DFT results

formula & space group & system & theory & electronic heat capacity coefficient γ [mJ/(mol K²)] \\
\hline
trigonal PdPt₂NiGe₂ & P3m1, No. 156 & uniaxially strained by -1.5% along [11̄00] & PBEsol+DMFT & 5.442 \\
cubic Ba₄Co & Pm3̄m, No. 221 & - & PBEsol+DMFT & 28.195 \\